{"formula": "Ba2GaNbO6", "sg": "Fm-3m", "case": "+3% equibiaxial strain in (111), other strain components zero", "xc": "r²SCAN+D3(BJ)-ATM", "static permittivity": 81.8}
{"formula": "KNa2Zn2F7", "sg": "I4/mmm", "xc": "r2SCAN meta-GGA", "quadrupole coupling size (Na) [MHz]": 3.22, "highest NQR line (Na) [MHz]": 1.61, "field gradient Vzz (Zn) [×10²¹ V/m²]": -1.59, "field gradient's asymmetry (Zn)": 0.00, "quadrupole coupling size (Zn) [MHz]": 4.68, "highest NQR line (Zn) [MHz]": 1.40}
{"formula": "Cs2FeF6", "sg": "P-3m1", "case": "alternating spin-up and spin-down (0001) planes", "xc": "r2SCAN meta-GGA", "largest spin moment on one atom [μB]": 3.732}
{"formula": "Ba2VO3(PO4)", "sg": "Cm", "xc": "r2SCAN meta-GGA", "hole mass (at 5° from the normal to the ab plane) [m_e]": 10, "hole mass (along b) [m_e]": 12}